* Nb2InC MAX phase: PET-OMat-S (machine-learned potential) volume 16.1 Å³/atom
* sinoite (Si2N2O), under uniaxial strain of +3% in the [010] direction: PBEsol calculated band gap 4.85 eV
* CrSe (#131): HSE06 calculated band gap 1.58 eV
* HfZr2CN2 (#164): PET-OMat-S (machine-learned potential) lowest optical phonon at the zone centre (negative if imaginary) 101.2 cm⁻¹
* Pb2TeBr2 (#166): vdW-DF-cx exfoliation energy 12.8 meV/Å²
* Ca2LuNbO6 (P21/c): HSE06 calculated band gap 5.01 eV
* monoclinic AgO: r2SCAN, averaged at 300 K mean hole mass 1.36 mₑ
* Ga2BAs3 (#119): PBEsol lowest optical phonon at the zone centre (negative if imaginary) 67.98 cm⁻¹, mean lattice thermal conductivity at 300 K 26.66 W/(m K), lattice thermal conductivity across the c axis at 300 K 30.70 W/(m K), mean lattice thermal conductivity at 300 K with a single isotope of each element 27.49 W/(m K)
* GeSiC2 (R3m), +3% biaxial strain in the (0001) plane, other dimensions held: PET-OMAD-S+D3(BJ) (machine-learned potential) energy relative to the unstrained cell 30.71 meV/atom, mean in-plane stress, positive in tension 13.29 GPa
* K2PtP2 (#63): r2SCAN, of the electrons alone, at long wavelengths birefringence 1.414, refractive index 2.870
* Li2GaAlTe4 (#82): r2SCAN+rVV10 density 4.36 g/cm³, energy above competing phases 1 meV/atom, cohesive energy 3.27 eV/atom
* NbZrCN (P4/mmm): AM05 formation energy -1.18 eV/atom
* V13OsSb2 (#202): a learned potential, quasi-harmonic to first order, on a structure that the potential relaxed and DFT didn't thermal expansion along c at 300 K by a learned potential 8.0 10⁻⁶/K
* Sc2Cd6SnC (#166), wavelength: 532, thickness: 10: PBEsol, from the optical spectrum plasma energy of the free electrons 4.58 eV
* Ba3ReN3 (#176): r2SCAN+rVV10, from the Fermi surface mean plasma frequency 1.38 eV
* PdSbTe (#198): r2SCAN with spin-orbit coupling mean spin splitting at the Fermi level in r2SCAN 35 meV